DFT results

At the HSE06 level, CaAgScF6 in P42nm shows a calculated minimum direct band gap of 5.34 eV and a bandgap calculated with spin–orbit coupling (SOC) of 5.07 eV.